Computed values

[LDA (VWN)] ordered Zn₀.₅Cd₀.₅At₂ in P2/m (remark: doubtful: it includes the strain energy of another functional's geometry): mixing enthalpy with respect to P3̄m1 CdAt₂ and P3̄m1 ZnAt₂ = 7.002 meV per atom